We ran r2SCAN meta-GGA on tetragonal CuBeGePN4 (space group I-4) and found that its volume of the unit cell (Z = 2) is 149.6 Å³.
When trigonal Mo2CoNi2Si4 (space group P3m1) is calculated with DFT (PBEsol), the volume of the unit cell (Z = 1) is 123.6 Å³ and the volume per atom is 13.73 Å³.
When tetragonal SrCaCo2N2 (space group P-4m2) is calculated with r2SCAN meta-GGA, the volume of the unit cell (6 atoms) is 95.16 Å³ and the volume per atom is 15.86 Å³.
When tetragonal Ru2Ge3 is calculated with PET-OMat-S (machine-learned potential), the volume of the unit cell (20 atoms) is 312.0 Å³.